Simulation summary

TiCr2 deposited on AlGaAs2 (001) | r2SCAN with HSE06 band edges (remark: this method failed its lab check) | Schottky barrier height for electrons: 0.76 eV | Schottky barrier height for holes: 0.98 eV
P-3m1 TiTe2(0001) on F-43m GaAs(110) | r2SCAN+rVV10 with HSE06 band edges (remark: this method failed a lab check: a barrier's change between two metals on one substrate) | Schottky barrier height for electrons: 0.98 eV | Schottky barrier height for holes: 0.32 eV
Ti3Ga deposited on 4H-SiC (0001) | r2SCAN with HSE06 band edges (remark: this method failed its lab check) | Schottky barrier height for electrons: 1.06 eV | Schottky barrier height for holes: 2.08 eV
a-Er2Ti2O7/4H-SiC insulator-semiconductor interface | r2SCAN with hybrid band edges (remark: a learned potential made the glass; this method failed a lab check: barrier for electrons; 4f levels left out) | conduction-band offset ΔEc (Er2Ti2O7 relative to 4H-SiC): -0.003 eV